| compound | space group | functional | result |
|---|---|---|---|
| calcium chromium phosphide Ca2CrP3 | P-1 | r²SCAN | volume of the conventional unit cell 245.7 Å³; number of atoms in the cell 12 |
| P2Pd | I4/mmm | r²SCAN+rVV10 | volume of the conventional unit cell (Z = 2) 91.01 Å³ |